At the DFT-PBEsol level, Lu3MoO6 (space group R-3) (remark: doubtful; another spin order may be lower) shows a magnetic moment per formula unit of 3.0 μB.
According to DFT-r2SCAN, LiMo2O4 (space group R3m) (remark: the magnetic order is undecided) has a magnetic moment of 0.00 μB/formula unit.
According to r2SCAN+D4, LaI3 (space group Cmcm) has a net moment per formula unit of 0.00 μB.
At the DFT-PBEsol level, BaFe2SnO6 (space group P4/mmm, tetragonal) (remark: another spin order may be lower) shows a net magnetic moment of 6.39 μB per formula unit.
At the r2SCAN+rVV10 level, Ra2P2S6 (space group P-1, triclinic) shows a magnetic moment per formula unit of 0.00 μB.
According to DFT-r2SCAN, Lu3Cr2Si3 (space group Cmcm, orthorhombic) has a total magnetic moment of 0.00 μB per formula unit.
At the DFT-r2SCAN level, ZrCoAl2 (space group Cmcm) shows a magnetic moment per formula unit of 0.00 μB.
According to r2SCAN+rVV10, LiGaGe2Si5As2 (space group P31m, trigonal) has a total magnetic moment of 0.00 μB per formula unit.
According to r2SCAN+rVV10, Cs2ThCl6 (space group Cmcm, orthorhombic) has a magnetic moment of 0.00 μB per formula unit.
According to r2SCAN+rVV10, CrSI (space group Pmmn, orthorhombic) (remark: the magnetic order is undecided) has a magnetic moment of 3.0 μB per formula unit.
According to r2SCAN+U, BaFe2O4 (space group Cmc21) has a net magnetisation of 0.00 μB per formula unit.
At the HSEsol level, cubic titanium hydride shows a magnetic moment per formula unit of 0.32 μB.
According to DFT-PBEsol, MnPbS2 (space group C2/m, monoclinic) has a magnetic moment of 0.00 μB per formula unit.
According to DFT-r2SCAN, MnFeN2 (space group P-4m2) has a total magnetic moment of 0.99 μB per formula unit.
At the DFT-r2SCAN level, Na3SrMnN3 (space group R-3, rhombohedral) shows a net moment of 0.00 μB/formula unit.
At the r2SCAN+rVV10 level, Th2NiC2 (space group I4/mmm) shows a net moment per formula unit of 0.00 μB.
According to DFT-r2SCAN, Co4Si (space group P-1, triclinic) has a net moment of 6.16 μB/formula unit.
At the DFT-r2SCAN level, Fe10Pt17Al3 (space group P-1, triclinic) shows a net moment per formula unit of 36.39 μB.
At the DFT-r2SCAN level, BaCeN2 (space group P63/mmc) shows a magnetic moment per formula unit of 0.00 μB.
At the DFT-r2SCAN level, Ti2WC2N (space group P63/mmc) shows a magnetic moment per formula unit of 0.00 μB.
According to DFT-r2SCAN, HfTaN2 (space group Pbcm) has a net magnetic moment of 0.00 μB/formula unit.
At the DFT (LDA) level, NpSbTe (space group P4/nmm, tetragonal) (remark: other calculations of this phase find no net moment) shows a total spin moment of 3.65 μB per formula unit.
At the DFT-r2SCAN level, Ti3InH (space group Pm-3m, cubic) shows a total spin moment per formula unit of 0.00 μB.
According to DFT-r2SCAN, Ti8Si (space group I4/mmm, tetragonal) has a magnetic moment of 0.00 μB per formula unit.
At the DFT (LDA) level, SnVS4 (space group P-3m1, trigonal) (remark: another spin order may be lower) shows a magnetic moment per formula unit of 0.98 μB.
According to optPBE-vdW, LaFe2Ga2 (space group I4/mmm, tetragonal) has a net magnetic moment of 3.37 μB per formula unit.
At the r2SCAN+U level, YTi3O6 (space group Ia-3, cubic) shows a total magnetic moment of 0.00 μB per formula unit.
According to DFT-r2SCAN, TiNiBe4 (space group F-43m, cubic) has a total magnetic moment of 1.99 μB per formula unit.
At the SCAN+rVV10 level, MnFe2PtNi2 (space group P4mm, tetragonal) (remark: doubtful) shows a magnetic moment per formula unit of 0.00 μB.
At the HSEsol level, rhombohedral lanthanum cobaltite (remark: other calculations of this phase find no net moment) shows a net moment of 2.0 μB/formula unit.
According to DFT-PBE, Mn3O2F4 (space group Pmn2_1, orthorhombic) has a total spin moment of 13.00 μB per formula unit.
At the DFT-r2SCAN level, Zr6NiGa2 (space group P-62m) shows a magnetic moment per formula unit of 0.92 μB.